DFT results

crystal & space group & system & method & remark & maximum PF/τ at 300 K [×10¹⁰ W/(m K² s)] & maximum PF/τ at 600 K [×10¹⁰ W/(m K² s)] & maximum PF/τ at 900 K [×10¹⁰ W/(m K² s)] \\
\hline
tetragonal palladium indium phosphide (Pd5InP) & P4/mmm & conduction-band electrons & r2SCAN with spin–orbit coupling & The undoped crystal's own electrons and holes change the coefficient by 10 μV/K or more up to 10²¹ per cm³ at 300 K, up to 10²¹ at 600 K and up to 10²¹ at 900 K, and the second set's often at heavier doping and lower temperature too. Those values hang on the overlap, and on giving electrons and holes the same relaxation time. r2SCAN can close a real gap & 0.069 & 0.64 & 2.5 \\
tetragonal iridium tantalum oxide (IrTaO4) & I41md & hole transport & r2SCAN with spin–orbit coupling & The undoped crystal's own electrons and holes change the coefficient by 10 μV/K or more up to 10¹⁸ per cm³ at 900 K, and the second set's often at heavier doping and lower temperature too. Those values hang on the gap, and on giving electrons and holes the same relaxation time. r2SCAN usually makes a gap too narrow. HSE06 gives these bands a gap of 2.34 eV & 9.8 & 22 & 28 \\